Calculated properties

formula & theory & remark & result \\
\hline
KBiS$_{2}$ (11-20) (R-3m)/KLaTe$_{2}$ (10-11) (R-3m) & r²SCAN+rVV10 & - & interfacial work of separation 0.46 J/m2; shortest interatomic distance across the interface 2.80 Å; interface dipole (ID) -0.34 eV \\
Rb$_{2}$SnCl$_{6}$ (110) (Fm-3m)/ZnSe (110) (F-43m) & r²SCAN+rVV10 & - & interfacial work of separation 0.11 J/m2; shortest interatomic distance across the interface 2.68 Å; interface dipole (ID) -0.43 eV \\
I4/mmm HfH2(101) on F-43m AlSb(110) & r²SCAN+rVV10 & this method failed a lab check: work of separation & interfacial work of separation 1.21 J/m2 \\
Ir$_{4}$Si$_{5}$ (001) (P2$_{1}$/m)/NiAl (111) (Pm-3m) & r²SCAN+rVV10 & - & interfacial work of separation 3.78 J/m2; shortest interatomic distance across the interface 2.16 Å; contact potential difference Φ(Ir$_{4}$Si$_{5}$) − Φ(NiAl) 0.25 eV \\
YPt$_{3}$ (111) (Pm-3m)/Mg (0001) (P6$_{3}$/mmc) & r²SCAN+rVV10 & - & interfacial work of separation 2.84 J/m2; shortest interatomic distance across the interface 2.54 Å; contact potential difference Φ(YPt$_{3}$) − Φ(Mg) 0.479 eV \\
Pt (111) (Fm-3m)/Ni$_{2}$B (110) (I4/mcm), lattice match 2 & r²SCAN+rVV10 & - & interfacial work of separation 4.21 J/m2; shortest interatomic distance across the interface 2.39 Å; contact potential difference Φ(Pt) − Φ(Ni$_{2}$B) 1.12 eV \\
CuBr (110) (F-43m)/AlInP$_{2}$ (112) (P-4m2) [zincblende (110)], lattice match 2 & r²SCAN+rVV10 & - & interfacial work of separation 1.15 J/m2; shortest interatomic distance across the interface 2.17 Å; interfacial dipole step Δ$_{dip}$ -0.16 eV \\
Pd (110) (Fm-3m)/ThOS (001) (P4/nmm), lattice match 2 & r²SCAN+rVV10 & this method failed a lab check: work of separation & interfacial work of separation 1.88 J/m2 \\
P63/mmc WS2(0001) on R-3m RbSmSe2(0001) & r²SCAN+rVV10 & - & interfacial work of separation 0.269 J/m2; shortest interatomic distance across the interface 3.33 Å; interface dipole (ID) 2.44 eV \\
TiO (20-1) (C2/m)/W (100) (Im-3m), lattice match 2 & r²SCAN+rVV10 & - & interfacial work of separation 3.32 J/m2; shortest interatomic distance across the interface 2.20 Å; contact potential difference Φ(TiO) − Φ(W) -1.69 eV \\
YSi$_{2}$ (10-11) (P6/mmm)/HfB$_{2}$ (0001) (P6/mmm) & r²SCAN+rVV10 & - & interfacial work of separation 3.51 J/m2; shortest interatomic distance across the interface 2.68 Å; contact potential difference Φ(YSi$_{2}$) − Φ(HfB$_{2}$) -0.73 eV \\
Fm-3m PbTe(100) on Ibam Ba2ZnBi2(010) & r²SCAN+rVV10 & - & interfacial work of separation 0.61 J/m2; shortest interatomic distance across the interface 3.29 Å \\
Ti$_{2}$AlN (0001) (P6$_{3}$/mmc)/LiTa$_{3}$O$_{8}$ (110) (C2/c) & r²SCAN+rVV10 & this method failed a lab check: work of separation & interfacial work of separation 2.66 J/m2 \\
CdAs$_{2}$O$_{6}$ (10-10) (P-31m)/Al$_{2}$O$_{3}$ (01-12) (R-3c) & r²SCAN+rVV10 & - & interfacial work of separation 2.24 J/m2; shortest interatomic distance across the interface 1.81 Å; interface dipole (ID) 2.60 eV \\
Fm-3m Al(100) on P-42m AgIn5Se8(001) & r²SCAN+rVV10 & this method failed a lab check: work of separation & interfacial work of separation 0.59 J/m2 \\
GeS (100) (Pnma)/CdS (11-20) (P6$_{3}$mc) & r²SCAN+rVV10 & - & interfacial work of separation 0.29 J/m2; shortest interatomic distance across the interface 2.88 Å; interface dipole (ID) -0.40 eV \\